At the r2SCAN with HSE06 band edges level, Sn on the In site in wolframite-type InVO₄ (space group P2/c) (remark: further charges may be stable) shows a PL FWHM (300 K, hole capture, initial charge 0) of 0.45 eV. According to r2SCAN with HSE06 band edges, Mg on the La site in monoclinic lanthanum scandium aluminum oxide La₂ScAlO₆ (space group P2₁/c) has an emission linewidth at room temperature for electron capture by the 0 charge state of 0.70 eV.